Computed values

formula, theory, remark, vibrational entropy at 300 K [k_B per atom], zero-point energy [meV/atom]
"amorphous silicon aluminum phosphorus oxide (Al/(Si+Al+P) = 0.18, P/(Si+Al+P) = 0.14)", r²SCAN+rVV10, a learned potential made the glass, 1.72, 103
"amorphous Se-Ge-P-S (36 at.% Ge, 7 at.% P and 6 at.% S, balance Se)", r²SCAN+rVV10, a learned potential made the glass, 4.55, 30.8
amorphous As18Ge14Ga6Se62, r²SCAN+rVV10, a learned potential made the glass, 4.82, 27.7
"amorphous SiAlYON (33.3 at.% Si, 4.9 at.% Al, 2.9 at.% Y, 20 at.% O and 38.9 at.% N)", r²SCAN+rVV10, a learned potential made the glass, 1.41, 105
"amorphous Fe-B-Si-Mo (21 at.% B, 10 at.% Si and 7 at.% Mo, balance Fe)", r²SCAN, a learned potential made the glass, 2.92, 51.4
amorphous Al66Si34 oxide, r²SCAN+rVV10, a learned potential made the glass, 1.60, 96.2
"amorphous Se-Ge-Sb-S (31 at.% Ge, 30 at.% Sb and 5 at.% S, balance Se)", r²SCAN+rVV10, a learned potential made the glass, 5.00, 25.2
93.6ZrO2–6.4Y2O3 glass (mol%), r²SCAN+rVV10, a learned potential made the glass, 2.27, 67.4
"amorphous Sb-Se-As-Sn (30 at.% Se, 20 at.% As and 15 at.% Sn, balance Sb)", r²SCAN+rVV10, a learned potential made the glass, 5.41, 21.3
amorphous Si78La22 oxynitride with 16% N, r²SCAN+rVV10, a learned potential made the glass, 1.90, 95.0
amorphous Si78B22 oxynitride with 21% N, r²SCAN+rVV10, a learned potential made the glass; the cells have voids, 1.53, 111
"amorphous SiAlZrBON (16.8 at.% Si, 9.2 at.% Al, 9.2 at.% Zr, 4.8 at.% B, 33.6 at.% O and 26.4 at.% N)", r²SCAN+rVV10, a learned potential made the glass, 1.62, 98.3